Computed values

Mg₂Hg₂Te₃Se (#42) was studied in HSE, where its unit cell volume equals 1048 Å³ and its number of formula units Z equals 4.
MnZn₃ (#221) was studied in GGA-PBEsol (remark: not the ground state), where its unit cell volume (4 atoms) equals 52.15 Å³.
Within PET-OMat-S (machine-learned potential), Al₅P₂As₂Sb (#160) is found to have a unit cell volume (hexagonal axes) of 708.2 Å³ and a number of formula units Z of 3.
α-Zr (#194) was studied in GGA-PBEsol, where its unit cell volume equals 44.75 Å³ and its number of atoms in the cell equals 2.
Within SevenNet-0 (machine-learned potential), HfZrCN (#160) is found to have a unit cell volume (hexagonal axes, 12 atoms) of 149.5 Å³.
ScIn2GaN4 (P3m1) was studied in PET-MAD-S 1.6 (machine-learned potential), where its unit cell volume (8 atoms) equals 114.0 Å³.
Cs₃Ca₂CdCl₉ (#164) was studied in r2SCAN+rVV10, where its unit cell volume (Z = 1) equals 450.6 Å³.
Within vdW-DF-cx, Au₃Al (#123) is found to have a unit cell volume (Z = 1) of 66.52 Å³.
Within BLYP, MgCdZn3S5 (R3m) is found to have a unit cell volume (hexagonal axes, 30 atoms) of 701.0 Å³.
Within GGA-PBEsol, LiMgIn₂ (#216) is found to have a unit cell volume (16 atoms) of 350.7 Å³.
Within GFN1-xTB (tight binding), wurtzite GaAs is found to have a unit cell volume of 96.29 Å³ and a number of atoms in the cell of 4.
ZrTe5 (Cmcm) was studied in PET-OMat-S+D3(BJ) (machine-learned potential), where its unit cell volume (24 atoms) equals 767.8 Å³.
Within r²SCAN, Sr₂AlS₃ (#12) is found to have a unit cell volume of 649.2 Å³ and a number of formula units Z of 4.
Within r²SCAN, MoO3 (Pmc21) is found to have a unit cell volume of 218.7 Å³ and a number of atoms in the cell of 16.
Within r²SCAN, Ni₅In₃Sn₂ (#63) is found to have a unit cell volume (40 atoms) of 637.2 Å³.
Ti₅Sb (#12) was studied in r²SCAN, where its unit cell volume equals 215.0 Å³ and its number of formula units Z equals 2.
Li₈FeZnGe₃ (#161) was studied in GGA-PBE, where its unit cell volume (hexagonal axes, 78 atoms) equals 1179 Å³.
SrPtAl₃ (#107) was studied in BLYP, where its unit cell volume equals 223.0 Å³, its number of atoms in the cell equals 10 and its volume per atom equals 22.30 Å³.
ZnCd₅S₂Se₄ (#146) was studied in GGA-PBEsol, where its unit cell volume (hexagonal axes, Z = 3) equals 935.3 Å³ and its volume per atom equals 25.98 Å³.
Within GGA-PBEsol, U₂Cr₃Si (#194) is found to have a unit cell volume of 175.7 Å³ and a number of atoms in the cell of 12.
LaC (#217) was studied in r2SCAN+D4, where its unit cell volume (Z = 8) equals 467.3 Å³ and its volume per atom equals 29.21 Å³.
HfSe5 (Cmcm) was studied in r2SCAN+D4, where its unit cell volume equals 632.2 Å³, its number of formula units Z equals 4 and its volume per atom equals 26.34 Å³.
Co₂GeSi (#123) was studied in MACE-MPA-0 (machine-learned potential), where its unit cell volume equals 45.24 Å³ and its number of formula units Z equals 1.
La₂Er₂Mg₂InAl (#115) was studied in r²SCAN, where its unit cell volume equals 218.9 Å³, its number of formula units Z equals 1 and its volume per atom equals 27.36 Å³.